First-principles data

[r²SCAN] Co3 Si1 U2 (P63/mmc): energy above hull = 0.0 meV/atom, cohesive energy = 5.35 eV/atom, states at Fermi level = 0.83 per eV per atom, unenhanced Sommerfeld coefficient = 11.76 mJ/(mol K²), density = 13.39 g/cm³, formation energy with spin-orbit coupling = -0.424 eV/atom
[r²SCAN] Ce2 Ge1 La1 (P21/m): energy above hull = 25 meV/atom, cohesive energy = 4.48 eV/atom, states at Fermi level = 1.21 per eV per atom, unenhanced Sommerfeld coefficient = 11.40 mJ/(mol K²), density = 7.45 g/cm³
[PBEsol+DMFT] Au3 Pd1 (Pmm2): electronic heat capacity coefficient γ = 2.596 mJ/(mol K²)
[r²SCAN] melt-quenched amorphous Zr0.78Ni0.22 (remark: a learned potential made the glass): vibrational entropy at 300 K = 4.65 k_B per atom, zero-point energy = 25.1 meV/atom
[r²SCAN+rVV10] Ce3 S8 Sc1 Tl3 (R-3m): energy above hull = 51 meV/atom, cohesive energy = 4.96 eV/atom, states at Fermi level = 0.99 per eV per atom, unenhanced Sommerfeld coefficient = 35.0 mJ/(mol K²), density = 5.26 g/cm³, formation energy with spin-orbit coupling = -1.672 eV/atom
[r²SCAN] Ni14 Pt1 Zn1 (Amm2): energy above hull = 52 meV/atom, cohesive energy = 4.54 eV/atom, states at Fermi level = 1.06 per eV per atom, unenhanced Sommerfeld coefficient = 40.0 mJ/(mol K²), density = 10.17 g/cm³, formation energy with spin-orbit coupling = -0.026 eV/atom
[r²SCAN] Ti3IrPd2 (P4/mmm): energy above hull = 38 meV/atom, cohesive energy = 5.57 eV/atom, states at Fermi level = 0.92 per eV per atom, unenhanced Sommerfeld coefficient = 13.02 mJ/(mol K²), density = 9.92 g/cm³, formation energy with spin-orbit coupling = -0.676 eV/atom
[r²SCAN] Ga5 Nb1 Rh6 (Immm): energy above hull = 30 meV/atom, cohesive energy = 5.12 eV/atom, states at Fermi level = 0.34 per eV per atom, unenhanced Sommerfeld coefficient = 9.7 mJ/(mol K²), density = 10.46 g/cm³
[r²SCAN] Ba2 Cu1 Rh2 (Immm): energy above hull = 41 meV/atom, cohesive energy = 3.92 eV/atom, states at Fermi level = 0.70 per eV per atom, unenhanced Sommerfeld coefficient = 8.30 mJ/(mol K²), density = 7.58 g/cm³
[r²SCAN] Pt3Ga2Sb (Cmcm): energy above hull = 24 meV/atom, cohesive energy = 4.82 eV/atom, states at Fermi level = 0.39 per eV per atom, unenhanced Sommerfeld coefficient = 5.46 mJ/(mol K²), density = 12.94 g/cm³, formation energy with spin-orbit coupling = -0.573 eV/atom
[r²SCAN] H12 Li4 N6 Zn1 (C2221): isochoric heat capacity (50 K) = 37 J/(mol K), isochoric heat capacity (100 K) = 101 J/(mol K), isochoric heat capacity (200 K) = 225 J/(mol K), isochoric heat capacity (298 K) = 304 J/(mol K), isochoric heat capacity (600 K) = 405 J/(mol K), isochoric heat capacity (1000 K) = 460 J/(mol K)
[r²SCAN] Ca4 Mg1 N8 Nb3 (R-3m): energy above hull = 49 meV/atom, cohesive energy = 5.57 eV/atom, states at Fermi level = 0.15 per eV per atom, unenhanced Sommerfeld coefficient = 5.6 mJ/(mol K²), density = 4.91 g/cm³